1. cesium magnesium indium antimonide (Cs2MgInSb2) (space group Ibam): r2SCAN+rVV10 cell volume (24 atoms) 901.0 Å³, volume per atom 37.54 Å³